{"compound": "TlSe-type TlInS₂", "method": "the Wannier-Mott model (on r2SCAN's masses and permittivity)", "remark": "by the Wannier-Mott model", "theoretical excitonic binding energy entering the optical bandgap [eV]": 0.07}